Formula, Space group, Functional, Remark, Net moment per formula unit [μB]
EuZrSb2, "R-3m, no. 166", r2SCAN+rVV10, -, 0.00
Fe3InSn2, "P6/mmm, no. 191", AM05+SOC, not the ground state, 5.22
Hf7O8N4, "P1, no. 1", PBE, -, 0.00
TiV2, "I4/mmm, no. 139", r2SCAN, -, 0.00
Li3InBr6, C2/m, r2SCAN+rVV10, -, 0.00
YMn2Si2, Fmmm, vdW-DF-cx, another spin order may be lower, 3.61
BaLaCoO4, "I4mm, no. 107", r2SCAN, other calculations of this phase find no net moment, 2.91
Hf3Sn5O16, "C2, no. 5", r2SCAN+rVV10, -, 0.00
Nb2Co3Ag, R-3m, PBE, doubtful; another spin order may be lower, 4.76
KCoF4, "Cm, no. 8", r2SCAN, -, 1.33
Mn3Se4, "Fd-3m, no. 227", r2SCAN, -, 3.06
CeOF2, P21/c, r2SCAN, -, 0.00
zinc diarsenide (ZnAs2), "Pna21, no. 33", r2SCANh, -, 0.00
VAgAl, P4/nmm, r2SCAN, -, 0.00
pyrite-type nickel diselenide, "Pa-3, no. 205", r2SCAN, -, 0.00
Cu2Sn2O5, "P4/mmm, no. 123", r2SCAN+rVV10, -, 0.00
Cu4MgO3, Ima2, r2SCAN, -, 0.00
Mn2CoPo3, Cmc21, r2SCAN, -, 0.00
Ag2MnI6, "Fm-3m, no. 225", r2SCAN, another spin order may be lower, 3.17
Mg3HgTe4, "I-42m, no. 121", r2SCAN, -, 0.00
Ca2MnI6, R-3, rVV10, other calculations of this phase find no net moment, 5.00
antimony pentachloride (SbCl5), "P63/mmc, no. 194", optB86b-vdW, -, 0.00
Cu12Al, "Im-3, no. 204", r2SCAN, -, 0.00
MnNiGe4, "P4/mmm, no. 123", WC, another spin order may be lower, 3.08